DFT results

r²SCAN+rVV10 run on monoclinic Ba2PdAsH in P2_1/m finished: E_f = -0.96 eV per atom
r²SCAN run on orthorhombic Sr2AgGeSi2 in Fmmm finished: C11 = 156 GPa, C12 = 20.6 GPa, C13 = 35.8 GPa, C22 = 91.5 GPa, C23 = 20.1 GPa, C33 = 157 GPa
r²SCAN run on tetragonal Mn6Ga2C in P4/mmm finished: maximum ρλ over the transport axes = 17.9 ×10⁻¹⁶ Ω m², current spin polarization = 55 %
r²SCAN run on tetragonal BaAu4Al4 in I4/m (remark: metallic, and in good metals electrons carry most of the heat) finished: K/G = 2.30, compressional wave velocity = 3.96 km s⁻¹, transverse speed of sound = 2.08 km s⁻¹, average acoustic velocity = 2.32 km s⁻¹, Debye temperature T_D = 250 K, theoretical minimum κ_L = 0.59 W m-1 K-1